Simulation summary

| compound | symmetry | theory | conventional cell volume [Å³] | number of formula units Z |
|---|---|---|---|---|
| CdSnCl6 | P312 | PBEsol+D3 | 187.8 | 1 |